Compound & Space group & Method & Result \\
\hline
rhombohedral magnesium selenide (MgSe) & R3m, no. 160 & LDA & unit cell volume (hexagonal axes) 759.1 Å³; number of formula units Z 15; volume per atom 25.30 Å³ \\
hexagonal Au₂AlSn intermetallic & P6̄m2, no. 187 & GGA-PBEsol & unit cell volume 81.09 Å³; number of formula units Z 1; volume per atom 20.27 Å³ \\
trigonal InCdBiCl₆ (indium cadmium bismuth chloride) & P312, no. 149 & HSE & cell volume 297.8 Å³; number of formula units Z 1; volume per atom 33.09 Å³ \\
Au2In3Sb & R3m & PET-OMat-S (machine-learned potential) & cell volume V (hexagonal axes) 457.7 Å³; number of atoms in the cell 18; volume per atom 25.43 Å³ \\
monoclinic FeNaAs₂O₇ & P2₁/c, no. 14 & r2SCAN+U & cell volume (44 atoms) 566.7 Å³ \\
monoclinic CuMg₂GeO₄ & Cm, no. 8 & optB88-vdW & conventional cell volume 170.2 Å³; number of formula units Z 2 \\
orthorhombic CuH₂AsO₄ & Pna2₁, no. 33 & PET-OMAD-S (machine-learned potential) & cell volume (32 atoms) 388.4 Å³ \\
tetragonal LaYGa₂S₆ (lanthanum yttrium gallium sulfide) & P4/mmm, no. 123 & SevenNet-l3i5 (machine-learned potential) & unit-cell volume 209.4 Å³; number of atoms in the cell 10 \\